At the HSE06 + SOC level, electrons in the conduction band of Sn2SrBa3O6 in P-3m1, no. 164 shows an absolute Seebeck coefficient S(T = 900 K) at doping level N = 1e+18 cm⁻³ of -680 uV/K, an absolute Seebeck coefficient S(T = 900 K) at doping level N = 1e+19 cm⁻³ of -482 uV/K, an absolute Seebeck coefficient S(T = 900 K) at doping level N = 1e+20 cm⁻³ of -291 uV/K and an absolute Seebeck coefficient S(T = 900 K) at doping level N = 1e+21 cm⁻³ of -140 uV/K.
At the r2SCAN + SOC level, hole-type charge carriers in TmKS2 in R-3m, no. 166 shows an absolute Seebeck coefficient S(T = 900 K) at doping level N = 1e+18 cm⁻³ of 704 uV/K, an absolute Seebeck coefficient S(T = 900 K) at doping level N = 1e+19 cm⁻³ of 506 uV/K, an absolute Seebeck coefficient S(T = 900 K) at doping level N = 1e+20 cm⁻³ of 313 uV/K and an absolute Seebeck coefficient S(T = 900 K) at doping level N = 1e+21 cm⁻³ of 148 uV/K.
According to r2SCAN + SOC, hole-type charge carriers in TaScBa2S6 in P2_1/c, no. 14 (remark: The undoped crystal's own electrons and holes change the coefficient by 10 μV/K or more up to 10¹⁹ per cm³ at 900 K, and the second set's often at heavier doping and lower temperature too. Those values, of which some even have their sign reversed, hang on the gap, and on giving electrons and holes the same relaxation time. r2SCAN usually makes a gap too narrow. HSE06 gives these bands a gap of 1.47 eV) has an absolute Seebeck coefficient S(T = 900 K) at doping level N = 1e+18 cm⁻³ of -20 uV/K, an absolute Seebeck coefficient S(T = 900 K) at doping level N = 1e+19 cm⁻³ of 583 uV/K, an absolute Seebeck coefficient S(T = 900 K) at doping level N = 1e+20 cm⁻³ of 413 uV/K and an absolute Seebeck coefficient S(T = 900 K) at doping level N = 1e+21 cm⁻³ of 218 uV/K.
According to r2SCAN + SOC, electrons in the conduction band of MgAg2GeSe4 in I-4, no. 82 has an absolute Seebeck coefficient S(T = 900 K) at doping level N = 1e+18 cm⁻³ of -406 uV/K, an absolute Seebeck coefficient S(T = 900 K) at doping level N = 1e+19 cm⁻³ of -224 uV/K and an absolute Seebeck coefficient S(T = 900 K) at doping level N = 1e+20 cm⁻³ of -113 uV/K.
At the r2SCAN + SOC level, hole-type charge carriers in CdNaAs in Pnma, no. 62 (remark: The undoped crystal's own electrons and holes change the coefficient by 10 μV/K or more up to 10¹⁹ per cm³ at 300 K, up to 10¹⁹ at 600 K and up to 10²⁰ at 900 K, and the second set's often at heavier doping and lower temperature too. Those values, of which some even have their sign reversed, hang on the gap, and on giving electrons and holes the same relaxation time. r2SCAN can close a real gap. HSE06 gives these bands a gap of 0.14 eV) shows an absolute Seebeck coefficient S(T = 900 K) at doping level N = 1e+18 cm⁻³ of -77 uV/K, an absolute Seebeck coefficient S(T = 900 K) at doping level N = 1e+20 cm⁻³ of 228 uV/K and an absolute Seebeck coefficient S(T = 900 K) at doping level N = 1e+21 cm⁻³ of 116 uV/K.
According to HSE06 + SOC, hole-type charge carriers in RhTaGe in Pnma, no. 62 has an absolute Seebeck coefficient S(T = 900 K) at doping level N = 1e+18 cm⁻³ of 7 uV/K, an absolute Seebeck coefficient S(T = 900 K) at doping level N = 1e+19 cm⁻³ of 8 uV/K, an absolute Seebeck coefficient S(T = 900 K) at doping level N = 1e+20 cm⁻³ of 10 uV/K and an absolute Seebeck coefficient S(T = 900 K) at doping level N = 1e+21 cm⁻³ of 28 uV/K.
According to r2SCAN + SOC, hole-type charge carriers in MoLuO4Cl in P-1, no. 2 has an absolute Seebeck coefficient S(T = 900 K) at doping level N = 1e+18 cm⁻³ of 774 uV/K, an absolute Seebeck coefficient S(T = 900 K) at doping level N = 1e+19 cm⁻³ of 575 uV/K, an absolute Seebeck coefficient S(T = 900 K) at doping level N = 1e+20 cm⁻³ of 376 uV/K and an absolute Seebeck coefficient S(T = 900 K) at doping level N = 1e+21 cm⁻³ of 174 uV/K.
At the r2SCAN + SOC level, holes in BaSrSn in Pnma (remark: The undoped crystal's own electrons and holes change the coefficient by 10 μV/K or more up to 10¹⁹ per cm³ at 600 K and up to 10²⁰ at 900 K, and the second set's often at heavier doping and lower temperature too. Those values, of which some even have their sign reversed, hang on the gap, and on giving electrons and holes the same relaxation time. r2SCAN usually makes a gap too narrow. HSE06 gives these bands a gap of 0.33 eV) shows an absolute Seebeck coefficient S(T = 900 K) at doping level N = 1e+18 cm⁻³ of -70 uV/K, an absolute Seebeck coefficient S(T = 900 K) at doping level N = 1e+20 cm⁻³ of 192 uV/K and an absolute Seebeck coefficient S(T = 900 K) at doping level N = 1e+21 cm⁻³ of 72 uV/K.
At the r2SCAN + SOC level, electrons in the conduction band of MgAlO5P in P2_1/c, no. 14 shows an absolute Seebeck coefficient S(T = 900 K) at doping level N = 1e+18 cm⁻³ of -547 uV/K, an absolute Seebeck coefficient S(T = 900 K) at doping level N = 1e+19 cm⁻³ of -350 uV/K and an absolute Seebeck coefficient S(T = 900 K) at doping level N = 1e+20 cm⁻³ of -166 uV/K.
According to HSE06 + SOC, hole-type charge carriers in GaScO3 in P6_3cm, no. 185 has an absolute Seebeck coefficient S(T = 900 K) at doping level N = 1e+18 cm⁻³ of 857 uV/K, an absolute Seebeck coefficient S(T = 900 K) at doping level N = 1e+19 cm⁻³ of 659 uV/K, an absolute Seebeck coefficient S(T = 900 K) at doping level N = 1e+20 cm⁻³ of 461 uV/K and an absolute Seebeck coefficient S(T = 900 K) at doping level N = 1e+21 cm⁻³ of 262 uV/K.
According to r2SCAN + SOC, electrons in the conduction band of Bi2Ni4Zr3Sb2 in I-42m, no. 121 (remark: The undoped crystal's own electrons and holes change the coefficient by 10 μV/K or more up to 10¹⁸ per cm³ at 600 K and up to 10¹⁹ at 900 K, and the second set's often at heavier doping and lower temperature too. Those values hang on the gap, and on giving electrons and holes the same relaxation time. HSE06 gives these bands a gap of 0.59 eV) has an absolute Seebeck coefficient S(T = 900 K) at doping level N = 1e+18 cm⁻³ of -113 uV/K, an absolute Seebeck coefficient S(T = 900 K) at doping level N = 1e+19 cm⁻³ of -309 uV/K, an absolute Seebeck coefficient S(T = 900 K) at doping level N = 1e+20 cm⁻³ of -323 uV/K and an absolute Seebeck coefficient S(T = 900 K) at doping level N = 1e+21 cm⁻³ of -151 uV/K.
According to r2SCAN + SOC, hole-type charge carriers in NbScSr2O6 in C2/m, no. 12 has an absolute Seebeck coefficient S(T = 900 K) at doping level N = 1e+18 cm⁻³ of 861 uV/K, an absolute Seebeck coefficient S(T = 900 K) at doping level N = 1e+19 cm⁻³ of 663 uV/K, an absolute Seebeck coefficient S(T = 900 K) at doping level N = 1e+20 cm⁻³ of 465 uV/K and an absolute Seebeck coefficient S(T = 900 K) at doping level N = 1e+21 cm⁻³ of 269 uV/K.
According to r2SCAN + SOC, hole-type charge carriers in MgCa4Se5 in R-3m, no. 166 has an absolute Seebeck coefficient S(T = 900 K) at doping level N = 1e+18 cm⁻³ of 635 uV/K, an absolute Seebeck coefficient S(T = 900 K) at doping level N = 1e+19 cm⁻³ of 437 uV/K, an absolute Seebeck coefficient S(T = 900 K) at doping level N = 1e+20 cm⁻³ of 246 uV/K and an absolute Seebeck coefficient S(T = 900 K) at doping level N = 1e+21 cm⁻³ of 104 uV/K.
At the r2SCAN + SOC level, holes in Pr2NCl3 in Ibam shows an absolute Seebeck coefficient S(T = 900 K) at doping level N = 1e+18 cm⁻³ of 820 uV/K, an absolute Seebeck coefficient S(T = 900 K) at doping level N = 1e+19 cm⁻³ of 622 uV/K, an absolute Seebeck coefficient S(T = 900 K) at doping level N = 1e+20 cm⁻³ of 423 uV/K and an absolute Seebeck coefficient S(T = 900 K) at doping level N = 1e+21 cm⁻³ of 224 uV/K.
At the HSE06 + SOC level, electrons in antifluorite Rb2Te in Fm-3m shows an absolute Seebeck coefficient S(T = 900 K) at doping level N = 1e+18 cm⁻³ of -487 uV/K, an absolute Seebeck coefficient S(T = 900 K) at doping level N = 1e+19 cm⁻³ of -292 uV/K and an absolute Seebeck coefficient S(T = 900 K) at doping level N = 1e+20 cm⁻³ of -120 uV/K.
According to r2SCAN + SOC, hole-type charge carriers in VAgF6 in P4_2/mcm, no. 132 (remark: The undoped crystal's own electrons and holes change the coefficient by 10 μV/K or more up to 10¹⁹ per cm³ at 900 K, and the second set's often at heavier doping and lower temperature too. Those values hang on the gap, and on giving electrons and holes the same relaxation time. r2SCAN usually makes a gap too narrow. HSE06 gives these bands a gap of 2.40 eV; The holes are so heavy that they may hop rather than move in bands, which the calculation assumes) has an absolute Seebeck coefficient S(T = 900 K) at doping level N = 1e+18 cm⁻³ of 588 uV/K, an absolute Seebeck coefficient S(T = 900 K) at doping level N = 1e+19 cm⁻³ of 628 uV/K, an absolute Seebeck coefficient S(T = 900 K) at doping level N = 1e+20 cm⁻³ of 450 uV/K and an absolute Seebeck coefficient S(T = 900 K) at doping level N = 1e+21 cm⁻³ of 252 uV/K.
According to r2SCAN + SOC, electrons in the conduction band of In2Te2Se in Cc, no. 9 has an absolute Seebeck coefficient S(T = 900 K) at doping level N = 1e+18 cm⁻³ of -510 uV/K, an absolute Seebeck coefficient S(T = 900 K) at doping level N = 1e+19 cm⁻³ of -327 uV/K, an absolute Seebeck coefficient S(T = 900 K) at doping level N = 1e+20 cm⁻³ of -205 uV/K and an absolute Seebeck coefficient S(T = 900 K) at doping level N = 1e+21 cm⁻³ of -106 uV/K.
According to HSE06 + SOC, electrons in the conduction band of W2InRbO8 in P-3m1, no. 164 (remark: The electrons are so heavy that they may hop rather than move in bands, which the calculation assumes) has an absolute Seebeck coefficient S(T = 900 K) at doping level N = 1e+18 cm⁻³ of -798 uV/K, an absolute Seebeck coefficient S(T = 900 K) at doping level N = 1e+19 cm⁻³ of -600 uV/K, an absolute Seebeck coefficient S(T = 900 K) at doping level N = 1e+20 cm⁻³ of -400 uV/K and an absolute Seebeck coefficient S(T = 900 K) at doping level N = 1e+21 cm⁻³ of -197 uV/K.
According to r2SCAN + SOC, hole-type charge carriers in lanarkite-type Pb2O5Se has an absolute Seebeck coefficient S(T = 900 K) at doping level N = 1e+18 cm⁻³ of 786 uV/K, an absolute Seebeck coefficient S(T = 900 K) at doping level N = 1e+19 cm⁻³ of 588 uV/K, an absolute Seebeck coefficient S(T = 900 K) at doping level N = 1e+20 cm⁻³ of 390 uV/K and an absolute Seebeck coefficient S(T = 900 K) at doping level N = 1e+21 cm⁻³ of 200 uV/K.
At the HSE06 + SOC level, hole-type charge carriers in brookite TiO2 shows an absolute Seebeck coefficient S(T = 900 K) at doping level N = 1e+18 cm⁻³ of 807 uV/K, an absolute Seebeck coefficient S(T = 900 K) at doping level N = 1e+19 cm⁻³ of 608 uV/K, an absolute Seebeck coefficient S(T = 900 K) at doping level N = 1e+20 cm⁻³ of 412 uV/K and an absolute Seebeck coefficient S(T = 900 K) at doping level N = 1e+21 cm⁻³ of 228 uV/K.
According to HSE06 + SOC, hole-type charge carriers in Ca5SeS4 in C2/m, no. 12 has an absolute Seebeck coefficient S(T = 900 K) at doping level N = 1e+18 cm⁻³ of 665 uV/K, an absolute Seebeck coefficient S(T = 900 K) at doping level N = 1e+19 cm⁻³ of 468 uV/K, an absolute Seebeck coefficient S(T = 900 K) at doping level N = 1e+20 cm⁻³ of 278 uV/K and an absolute Seebeck coefficient S(T = 900 K) at doping level N = 1e+21 cm⁻³ of 122 uV/K.
At the r2SCAN + SOC level, electrons in beta-MgCl2 in P-3m1 shows an absolute Seebeck coefficient S(T = 900 K) at doping level N = 1e+18 cm⁻³ of -514 uV/K, an absolute Seebeck coefficient S(T = 900 K) at doping level N = 1e+19 cm⁻³ of -318 uV/K and an absolute Seebeck coefficient S(T = 900 K) at doping level N = 1e+20 cm⁻³ of -140 uV/K.
At the r2SCAN + SOC level, hole-type charge carriers in YI3 in R-3, no. 148 shows an absolute Seebeck coefficient S(T = 900 K) at doping level N = 1e+18 cm⁻³ of 688 uV/K, an absolute Seebeck coefficient S(T = 900 K) at doping level N = 1e+19 cm⁻³ of 490 uV/K, an absolute Seebeck coefficient S(T = 900 K) at doping level N = 1e+20 cm⁻³ of 296 uV/K and an absolute Seebeck coefficient S(T = 900 K) at doping level N = 1e+21 cm⁻³ of 117 uV/K.
At the r2SCAN + SOC level, hole-type charge carriers in TaSr3LiO6 in R-3c, no. 167 shows an absolute Seebeck coefficient S(T = 900 K) at doping level N = 1e+18 cm⁻³ of 850 uV/K, an absolute Seebeck coefficient S(T = 900 K) at doping level N = 1e+19 cm⁻³ of 652 uV/K, an absolute Seebeck coefficient S(T = 900 K) at doping level N = 1e+20 cm⁻³ of 453 uV/K and an absolute Seebeck coefficient S(T = 900 K) at doping level N = 1e+21 cm⁻³ of 257 uV/K.
At the HSE06 + SOC level, electrons in NbIrSn in F-43m shows an absolute Seebeck coefficient S(T = 900 K) at doping level N = 1e+18 cm⁻³ of -589 uV/K, an absolute Seebeck coefficient S(T = 900 K) at doping level N = 1e+19 cm⁻³ of -397 uV/K, an absolute Seebeck coefficient S(T = 900 K) at doping level N = 1e+20 cm⁻³ of -211 uV/K and an absolute Seebeck coefficient S(T = 900 K) at doping level N = 1e+21 cm⁻³ of -91 uV/K.
According to r2SCAN + SOC, holes in K3Na(SO4)2 in P-3m1 (remark: The holes are so heavy that they may hop rather than move in bands, which the calculation assumes) has an absolute Seebeck coefficient S(T = 900 K) at doping level N = 1e+18 cm⁻³ of 889 uV/K, an absolute Seebeck coefficient S(T = 900 K) at doping level N = 1e+19 cm⁻³ of 691 uV/K, an absolute Seebeck coefficient S(T = 900 K) at doping level N = 1e+20 cm⁻³ of 492 uV/K and an absolute Seebeck coefficient S(T = 900 K) at doping level N = 1e+21 cm⁻³ of 294 uV/K.
According to r2SCAN + SOC, electrons in the conduction band of HgNa2O2 in I4/mmm, no. 139 has an absolute Seebeck coefficient S(T = 900 K) at doping level N = 1e+18 cm⁻³ of -709 uV/K, an absolute Seebeck coefficient S(T = 900 K) at doping level N = 1e+19 cm⁻³ of -511 uV/K, an absolute Seebeck coefficient S(T = 900 K) at doping level N = 1e+20 cm⁻³ of -313 uV/K and an absolute Seebeck coefficient S(T = 900 K) at doping level N = 1e+21 cm⁻³ of -120 uV/K.
According to HSE06 + SOC, hole-type charge carriers in ZrCr2O8 in P-3m1, no. 164 has an absolute Seebeck coefficient S(T = 900 K) at doping level N = 1e+18 cm⁻³ of 886 uV/K, an absolute Seebeck coefficient S(T = 900 K) at doping level N = 1e+19 cm⁻³ of 688 uV/K, an absolute Seebeck coefficient S(T = 900 K) at doping level N = 1e+20 cm⁻³ of 490 uV/K and an absolute Seebeck coefficient S(T = 900 K) at doping level N = 1e+21 cm⁻³ of 292 uV/K.
At the r2SCAN + SOC level, hole-type charge carriers in Be2ZnSe3 in Cc, no. 9 shows an absolute Seebeck coefficient S(T = 900 K) at doping level N = 1e+18 cm⁻³ of 672 uV/K, an absolute Seebeck coefficient S(T = 900 K) at doping level N = 1e+19 cm⁻³ of 475 uV/K, an absolute Seebeck coefficient S(T = 900 K) at doping level N = 1e+20 cm⁻³ of 283 uV/K and an absolute Seebeck coefficient S(T = 900 K) at doping level N = 1e+21 cm⁻³ of 126 uV/K.
At the HSE06 + SOC level, electrons in the conduction band of SnSr2S3 in Immm, no. 71 shows an absolute Seebeck coefficient S(T = 900 K) at doping level N = 1e+18 cm⁻³ of -669 uV/K, an absolute Seebeck coefficient S(T = 900 K) at doping level N = 1e+19 cm⁻³ of -471 uV/K, an absolute Seebeck coefficient S(T = 900 K) at doping level N = 1e+20 cm⁻³ of -276 uV/K and an absolute Seebeck coefficient S(T = 900 K) at doping level N = 1e+21 cm⁻³ of -92 uV/K.
According to r2SCAN + SOC, electrons in the conduction band of Al3GaO6 in P-1, no. 2 has an absolute Seebeck coefficient S(T = 900 K) at doping level N = 1e+18 cm⁻³ of -513 uV/K, an absolute Seebeck coefficient S(T = 900 K) at doping level N = 1e+19 cm⁻³ of -317 uV/K and an absolute Seebeck coefficient S(T = 900 K) at doping level N = 1e+20 cm⁻³ of -139 uV/K.
According to HSE06 + SOC, hole-type charge carriers in ilmenite NaSbO3 in R-3, no. 148 (remark: The holes are so heavy that they may hop rather than move in bands, which the calculation assumes) has an absolute Seebeck coefficient S(T = 900 K) at doping level N = 1e+18 cm⁻³ of 944 uV/K, an absolute Seebeck coefficient S(T = 900 K) at doping level N = 1e+19 cm⁻³ of 746 uV/K, an absolute Seebeck coefficient S(T = 900 K) at doping level N = 1e+20 cm⁻³ of 548 uV/K and an absolute Seebeck coefficient S(T = 900 K) at doping level N = 1e+21 cm⁻³ of 350 uV/K.